Simulation summary

Li4CoCuIn2 (R3m, rhombohedral) / DFT (PBEsol) / cell volume (hexagonal axes, 24 atoms): 351.7 Å³ / volume per atom: 14.65 Å³
MgSr2Zn (Fm-3m, cubic) / HISS / volume of the unit cell: 546.9 Å³ / number of formula units Z: 4
ZrTe2O8 (C2/m, monoclinic) / DFT (r2SCAN) / unit cell volume (22 atoms): 287.3 Å³
C24H12Br6 (P-1, triclinic) / rVV10 / cell volume: 1158 Å³ / number of formula units Z: 2
Pb2HgZnSe4 (Pm, monoclinic) / PET-OMat-S (machine-learned potential) / conventional cell volume: 262.8 Å³ / number of formula units Z: 1
Al3As2Sb (Pm) / DFT (PBE) / unit cell volume (Z = 2): 306.9 Å³
Hg3In2Se3S3 (R3, rhombohedral) / r2SCAN+rVV10 / unit cell volume (hexagonal axes): 915.8 Å³ / number of formula units Z: 3
Ca6Se3S2 (C2/m, monoclinic) / DFT (LDA) / volume of the conventional unit cell: 557.3 Å³ / number of formula units Z: 2
LaMnGa (P4/nmm, tetragonal) / TM (remark: not the ground state; doubtful) / volume of the conventional unit cell (6 atoms): 132.2 Å³ / volume per atom: 22.03 Å³
Na2CdTe2 (P3m1, trigonal) / MS2 / unit cell volume: 151.5 Å³ / number of atoms in the cell: 5 / volume per atom: 30.31 Å³
SrPtH4 (Immm, orthorhombic) / DFT (LDA) / unit-cell volume: 136.9 Å³ / number of formula units Z: 2
SrMgZn (Pnma, orthorhombic) / DFT (PBE) / unit cell volume: 337.8 Å³ / number of atoms in the cell: 12
magnesium metavanadate (MgV2O6) (C2/m, monoclinic) / AM05 / unit-cell volume: 233.5 Å³ / number of formula units Z: 2
CrAu7Bi (R3m, rhombohedral) / DFT (r2SCAN) / cell volume V (hexagonal axes, Z = 24): 4065 Å³
KCdCl2Br (P4/mmm, tetragonal) / DFT (LDA) / unit cell volume: 140.7 Å³ / number of formula units Z: 1
FrLiCl2 (I-4m2, tetragonal) / r2SCAN+rVV10 / conventional cell volume (8 atoms): 224.7 Å³
Zr3O (R-3c, rhombohedral) / r2SCAN+rVV10 / conventional cell volume (hexagonal axes): 428.2 Å³ / number of atoms in the cell: 24
LaMg3N3 (Pc) / r2SCAN+rVV10 / unit cell volume: 970.2 Å³ / number of formula units Z: 10
CdZn7O8 (P3m1, trigonal) / MACE-MPA-0+D3(BJ) (machine-learned potential) / volume of the unit cell: 202.1 Å³ / number of formula units Z: 1
MgHg2S3 (P3m1, trigonal) / DFT (r2SCAN) / conventional cell volume (Z = 1): 149.5 Å³ / volume per atom: 24.92 Å³
CaAg2SiSe2S2 (C2) / TM / unit-cell volume: 348.4 Å³ / number of atoms in the cell: 16
chalcopyrite magnesium germanium phosphide / DFT (r2SCAN) / unit-cell volume: 351.8 Å³ / number of atoms in the cell: 16
ScMnRh2 (P4/mmm, tetragonal) / DFT (PBEsol) / unit cell volume: 58.67 Å³ / number of formula units Z: 1
lanthanum diphosphide (LaP2) (Fm-3m, cubic) / DFT (r2SCAN) / conventional cell volume (Z = 4): 319.5 Å³
ScGaIn2S6 (Pm) / DFT (PBEsol) / unit cell volume (10 atoms): 239.2 Å³
HfGeZr2O8 (I-42m) / DFT (PBEsol) / unit cell volume: 259.1 Å³ / number of formula units Z: 2
Rh2CuAl (P4/mmm) / DFT (PBEsol) / cell volume V: 51.25 Å³ / number of formula units Z: 1
Li3Cd2In3 (R3m, rhombohedral) / r2SCAN+rVV10 / unit cell volume (hexagonal axes, 24 atoms): 483.8 Å³
Ga2Si (P6_3/mmc, hexagonal) / DFT (r2SCAN) / cell volume V: 126.4 Å³ / number of formula units Z: 2 / volume per atom: 21.07 Å³
β-cobalt / DFT (PBEsol) / unit cell volume: 41.99 Å³ / number of atoms in the cell: 4 / volume per atom: 10.50 Å³
GaInAsBi (R3m, rhombohedral) / DFT (PBE) / unit-cell volume (hexagonal axes): 377.8 Å³ / number of atoms in the cell: 12 / volume per atom: 31.48 Å³
YInS3 (P21/m) / HSEsol / unit cell volume (Z = 2): 270.3 Å³